Computed values

Task: estimate the MACE-MPA-0+D3(BJ) (machine-learned potential) result for LiH2N (space group Pccn).
Answer: cell volume V (16 atoms) 119.1 Å³ and volume per atom 7.442 Å³

Q: What does r2SCAN+D4 give for tetradymite (Bi2Te2S)?
A: The unit cell volume (hexagonal axes) is 483.9 Å³ and the number of atoms in the cell is 15.

Task: estimate the r2SCAN meta-GGA result for alpha-germanium telluride (space group R3m, No. 160).
Answer: cell volume V (hexagonal axes) 166.0 Å³ and number of atoms in the cell 6

Task: estimate the r2SCAN meta-GGA result for Mg4HfN4 (space group P-1, No. 2).
Answer: volume of the conventional unit cell (18 atoms) 228.1 Å³ and volume per atom 12.67 Å³

Task: estimate the HSE06 hybrid DFT result for Ba2Al2O5 (space group Pbca, No. 61).
Answer: volume of the conventional unit cell (Z = 8) 1107 Å³ and volume per atom 15.37 Å³

Q: What does RPBE give for Na2In2GeSe6 (space group Cc, No. 9)?
A: The unit cell volume is 1433 Å³ and the number of formula units Z is 4.

Task: estimate the r2SCAN meta-GGA result for Zr4Ru7Ge6 (space group Im-3m, No. 229).
Answer: unit-cell volume (34 atoms) 538.9 Å³ and volume per atom 15.85 Å³

Q: What does SevenNet-l3i5 (machine-learned potential) give for chalcopyrite magnesium silicon arsenide?
A: The unit cell volume (Z = 4) is 385.6 Å³.

Task: estimate the optB88-vdW result for ordered AlAs0.5Sb0.5 (space group Cm, No. 8).
Answer: unit cell volume 214.6 Å³ and number of atoms in the cell 8

Task: estimate the PW91 result for B11 TiAg (space group P4/nmm).
Answer: unit cell volume (Z = 2) 69.49 Å³ and volume per atom 17.37 Å³

Task: estimate the r2SCAN+rVV10 result for BaAu2SnSeS3 (space group P1, No. 1).
Answer: cell volume V (8 atoms) 213.4 Å³ and volume per atom 26.67 Å³

Task: estimate the MACE-MPA-0 (machine-learned potential) result for TiNb3Al8 (space group Cm).
Answer: conventional cell volume (Z = 2) 384.7 Å³ and volume per atom 16.03 Å³

Task: estimate the r2SCAN+rVV10 result for GeSbSe4 (space group R-3m).
Answer: volume of the conventional unit cell (hexagonal axes, 18 atoms) 487.3 Å³ and volume per atom 27.07 Å³

Task: estimate the r2SCAN+rVV10 result for BaGe (barium monogermanide) (space group Cmcm, No. 63).
Answer: unit cell volume 259.4 Å³ and number of formula units Z 4

Task: estimate the r2SCAN meta-GGA result for TiMnAs (space group P4/nmm, No. 129).
Answer: volume of the unit cell 86.70 Å³, number of formula units Z 2 and volume per atom 14.45 Å³

Q: What does rigid-ion Morse (force field) give for Ba2ZrTiO6 (space group Amm2) (remark: doubtful)?
A: The volume of the conventional unit cell is 277.0 Å³ and the number of atoms in the cell is 20.